Simulation summary

At the r2SCAN level, BaLaBiCuO5 (P4mm) shows a formation energy relative to the convex hull of 82 meV per atom, an E_coh of 5.10 eV atom⁻¹, a ρ_calc of 7.17 g cm⁻³ and a formation energy with SOC of -2.118 eV atom⁻¹.